[r²SCAN] Mn3CuAl4 [Pmmm]: magnetization M = 0.0 μ_B/atom
[r2SCAN+U] Li4SnVO6 [C2]: volume = 9 Å^3/atom
[LDA] Zr₃S₂SeTe₃ [R3, rhombohedral]: mean density of states in a window of roughly ±0.2 eV centred on E_F = 0.216 states/eV per atom
[r2SCAN+rVV10] C11H8FeN4O7 [P-1]: C24 = -3.4 GPa, C25 = 7.3 GPa, C26 = -4.2 GPa, C34 = 0.3 GPa, C35 = 11.3 GPa, C36 = 1.2 GPa
[r²SCAN] GaBiO₃ [Pmc2₁, orthorhombic] (remark: without LO-TO splitting): maximum zone-center phonon frequency (no LO-TO splitting) = 691 cm-1
[r²SCAN] Y2PtAl8 [P4/mmm]: ħω_p = 4.92 eV, root-mean-square Fermi velocity = 7.83 ×10⁵ m/s, ρλ = 16.7 ×10⁻¹⁶ Ω m², lowest Drude plasma frequency = 2.98 eV, highest plasma frequency ω_p in any direction = 5.64 eV, electrical resistivity times electron mean free path (ρ·λ) for transport along the best axis = 13.1 ×10⁻¹⁶ Ω m²
[HSE06+SOC] CdZnO2 [P-4m2], electrons: max. power factor/τ (T = 300 K) = 1.8 ×10¹⁰ W/(m K² s), max. power factor/τ (T = 600 K) = 4.9 ×10¹⁰ W/(m K² s), max. power factor/τ (T = 900 K) = 8.9 ×10¹⁰ W/(m K² s)
[DD-RSH-CAM] IGZO [R3m, rhombohedral], Agᵢ (remark: further charges may be stable): zero-phonon line for electron capture in charge state +2 = 3.03 eV, reorganisation energy λ for electron capture by a centre of charge +2 = 1.14 eV, avg. phonon energy (e⁻ capture at q = +2) = 63 meV, lower limit of the Huang-Rhys parameter for electron capture at q = +2 = 18.2, classical electron capture barrier ΔE_b (initial charge +2) = 0.79 eV, PL band maximum ħω_max for radiative capture of a CBM electron in charge state +2 = 1.90 eV
[r²SCAN] Zn₂Cu₂La₃Si₄ [Immm, orthorhombic]: reflectance at a wavelength of 450 nm = 50 %, reflectance at a wavelength of 550 nm = 51 %, reflectance at a wavelength of 633 nm = 48 %, reflectance at a wavelength of 650 nm = 48 %
[r2SCAN+U] SrIn2NpBr8 [P2/m]: E above hull = 128 meV/atom, crystallographic density D_x = 4.19 g cm⁻³
[r²SCAN] Ga₅P₃Se₃ [Pmm2, orthorhombic], evaluated at temperature T = 600 K: lattice thermal conductivity = 5.2 W/(m·K), isotopically pure lattice thermal conductivity = 5.3 W/(m·K), κ_L at 100 nm grain size = 3.3 W/(m·K), thermal diffusivity due to phonons = 2.9 mm²/s, volumetric heat capacity at constant volume = 1.80 MJ/(m³ K), specific-heat-weighted anharmonic phonon linewidth in percent of frequency = 1.9
[r²SCAN] Sn₂RhCo₃Ti₂ [Pn3̄m, cubic], (211) slab: γ_surf = 2.1 J/m²
[r²SCAN] thallic fluoride [Pnma, orthorhombic]: one-dimensional rms displacement of Tl atoms at 0 K = 0.032 angstrom, one-dimensional rms displacement of F atoms at 0 K = 0.064 angstrom
[r²SCAN] Ir₅VNb₄ [P4/mmm, tetragonal], (110) slab, 8.0 Å thick layer: γ_surf = 3.0 J/m²
[r²SCAN] InAu₃Ag₄ [C2/m, monoclinic]: electronic density of states at the Fermi level N(E_F) = 0.27 per eV per atom
[r²SCAN] CaLi₂GeSe₄ [I4̄2m, tetragonal]: Ca quadrupolar coupling constant C_Q (absolute value) = 0.646 MHz, highest nuclear quadrupole resonance frequency of calcium = 0.138 MHz, principal component of the electric field gradient at the germanium site = 0.69 ×10²¹ V/m², electric field gradient asymmetry η at the germanium nucleus = 0.00, Ge quadrupolar coupling constant C_Q (absolute value) = 3.26 MHz, highest nuclear quadrupole resonance frequency of germanium = 0.543 MHz
[r2SCAN+SOC] disilver sulfate [I4̄2m, tetragonal]: thermopower S (undoped, a direction, 900 K) = -288 uV/K, thermopower S (undoped, c direction, 900 K) = -522 uV/K
[r²SCAN] ZnTiSc₂C [P4/mmm, tetragonal]: ħω_p = 1.35 eV, root-mean-square Fermi velocity = 1.76 ×10⁵ m/s, ρλ = 52.1 ×10⁻¹⁶ Ω m², lowest Drude plasma frequency = 1.10 eV, highest plasma frequency ω_p in any direction = 1.74 eV, electrical resistivity times electron mean free path (ρ·λ) for transport along the best axis = 31.6 ×10⁻¹⁶ Ω m²
[r2SCAN+rVV10] In(101) (I4/mmm)/LaCu₂(101̄1) (P6/mmm) stack: work of interfacial separation = 1.96 J/m², shortest distance across the interface = 2.63 angstrom, work function difference (In minus LaCu₂) = 0.869 eV
[r2SCAN+U] TcCoLaO₆ [P312, trigonal]: calculated minimum vertical gap between the valence and conduction bands = 0.59 eV
[r²SCAN] Li₂AlO₄B [P2₁/c, monoclinic]: highest phonon frequency ω_max = 1473 cm-1, highest Γ-point LO phonon wavenumber = 1473 cm-1, first moment of the normalized phonon density of states = 530 cm-1, first-moment Debye temperature = 1018 K, maximum phonon gap width Δω_max = 184 cm-1, zero-point vibrational energy = 98.6 meV/atom
[r2SCAN, against HSE06's band edges] Ta₂SnO₆ [C2/c, monoclinic], Znᵢ: depth ΔE of the deepest defect level from the closer of E_c and E_v = 0.49 eV
[r2SCAN with HSE06 band edges] barium dioxide [C2/c, monoclinic], V(Ba) (remark: further charges may be stable): unpaired electron count at charge -1 = 1, unpaired electron count at charge -2 = 0.00
[r2SCAN+U] FeCuO₃ [R3̄, rhombohedral]: bulk modulus B_0 = 207 GPa
[r2SCAN+rVV10] MgSrBaSe₃ [Pnma, orthorhombic], evaluated at temperature T = 600 K: 50% thermal conductivity accumulation frequency at 100 nm grain size = 47 cm-1, 90% thermal conductivity accumulation frequency at 100 nm grain size = 109 cm-1
[r²SCAN] IrRhRuMgGeSi [Pnma, orthorhombic]: calculated electronic band gap = 0.0 eV
[r²SCAN] SnAgYS₃ [C2/m, monoclinic]: number of electrons in occupied 3p states per S atom = 4.8, occupied S 3p band center relative to the valence band maximum = -2.94 eV
[r²SCAN] ZnSr₂Ge₂OS₆ [P4̄2₁m, tetragonal]: Sr phonon band center = 108 cm-1, Zn phonon band center = 150 cm-1, Ge phonon band center = 231 cm-1, O phonon band center = 410 cm-1, S phonon band center = 245 cm-1
[r²SCAN] layered RhLiO₂, (112̄0) slab, 6.1 Å thick layer (remark: doubtful: the gap is so narrow that the bands may be crossed or inverted): calculated electronic band gap = 0.1 eV
[WC] Al₅GaP₅As [Cm, monoclinic], +2% (001) biaxial strain: calculated electronic band gap = 1.3 eV
[r2SCAN+rVV10] germanium triphosphide [R3̄m, rhombohedral]: Ge phonon band center = 148 cm-1, P phonon band center = 281 cm-1
[r²SCAN] monoclinic ZrO2 [P21/c], vacancy of O next to a vacancy of Zr: ΔE relative to the closest pair (lowest found, q = -2, d = 3.61 Å) = 1.54 eV, ΔE relative to the closest pair (lowest found, q = -2, d = 3.75 Å) = 1.88 eV, ΔE relative to the closest pair (lowest found, q = -2, d = 3.96 Å) = 1.70 eV, ΔE relative to the closest pair (lowest found, q = -2, d = 4.31 Å) = 1.79 eV, ΔE relative to the closest pair (lowest found, q = -2, d = 4.57 Å) = 1.64 eV, ΔE relative to the closest pair (lowest found, q = -2, d = 4.91 Å) = 1.67 eV